Crystal & Symmetry & Method & Result \\
\hline
tetragonal Rb$_{2}$Li$_{2}$Mg$_{3}$H$_{2}$F$_{8}$ & I4/mmm, #139 & r2SCAN+rVV10 & volume of the unit cell (34 atoms) 396.8 Å³ \\
CeThO4 & Cmmm & hybrid DFT (HSE06) & volume of the unit cell (Z = 2) 195.7 Å³ \\
orthorhombic ZrPd$_{3}$Au$_{2}$ & Cmmm, #65 & DFT-PBEsol & volume of the unit cell (Z = 2) 193.4 Å³; volume per atom 16.12 Å³ \\
orthorhombic RhOF & Pmn2$_{1}$, #31 & DFT (r2SCAN) & volume of the unit cell 66.78 Å³; number of atoms in the cell 6; volume per atom 11.13 Å³ \\
tetragonal Ta$_{2}$W$_{2}$Nb & I4mm, #107 & r2SCAN+rVV10 & volume of the unit cell (10 atoms) 169.6 Å³ \\
Ti2TaAl5 & Pmmm & MS-B86bl & volume of the unit cell (Z = 1) 129.0 Å³; volume per atom 16.12 Å³ \\
orthorhombic Ni$_{3}$P & Pnma, #62 & DFT-PBEsol & volume of the unit cell (Z = 4) 172.0 Å³ \\
cubic Li$_{2}$MoS$_{4}$ & Fd$\bar{3}$m, #227 & B3PW91 & volume of the unit cell 1148 Å³; number of formula units Z 8 \\
rhombohedral Co$_{9}$Ge & R32, #155 & DFT (r2SCAN) & volume of the unit cell (hexagonal axes, Z = 6) 671.4 Å³; volume per atom 11.19 Å³ \\
Y3Zr2NbN6 & C2/m & DFT (r2SCAN) & volume of the unit cell 308.9 Å³; number of atoms in the cell 24; volume per atom 12.87 Å³ \\
rhombohedral ordered Ba$_{0.8}$Ca$_{0.2}$Te & R$\bar{3}$m, #166 & DFT (r2SCAN) & volume of the unit cell (hexagonal axes) 1247 Å³; number of atoms in the cell 30; volume per atom 41.58 Å³ \\
monoclinic Sc$_{2}$Hf$_{2}$N$_{3}$ & C2/m, #12 & MACE-MPA-0 (machine-learned potential) & volume of the unit cell (14 atoms) 185.9 Å³ \\